First-principles data

Ga$_{2}$AlN$_{3}$ (Cm, no. 8), Cm order with 39% unlike pairs
functional: MACE-MPA-0 (machine-learned potential)
configurational energy relative to the ordered Cm structure containing 44% unlike pairs: -0.957 meV/atom